Calculated properties

formula	space group	functional	result
BiLiPoI2	R3m	optB86b-vdW	magnetic moment 0.00 μB/formula unit
CrSeBr	I41md	r2SCAN	total spin moment 3.0 μB/formula unit